Computed values

When GeInSbSe (space group #156) is calculated with HSE06+D3(BJ), the volume of the unit cell is 111.6 Å³ and the number of atoms in the cell is 4. When Zn$_4$SSe$_3$ (space group #121) is calculated with DFT (PBEsol), the volume of the unit cell is 344.3 Å³, the number of formula units Z is 2 and the volume per atom is 21.52 Å³. When TaVRh (space group P4mm) is calculated with DFT (r2SCAN), the cell volume is 89.46 Å³ and the number of formula units Z is 2. When Mg$_2$Zr$_3$O$_8$ (space group #12) is calculated with DFT (r2SCAN), the cell volume V is 336.5 Å³, the number of atoms in the cell is 26 and the volume per atom is 12.94 Å³. We ran DFT (r2SCAN) on Co$_5$Ru (space group #38) and found that its cell volume V (Z = 2) is 135.2 Å³ and its volume per atom is 11.27 Å³. When InTlNSb (space group #156) is calculated with PBE+D3(BJ), the cell volume V (Z = 1) is 95.50 Å³. We ran DFT (PBEsol) on MgAl2Se4 (space group P-42m) and found that its unit cell volume (Z = 1) is 173.7 Å³ and its volume per atom is 24.82 Å³. When Pb$_5$S$_4$Te (space group #166) is calculated with HISS, the cell volume (hexagonal axes) is 833.2 Å³, the number of formula units Z is 3 and the volume per atom is 27.77 Å³.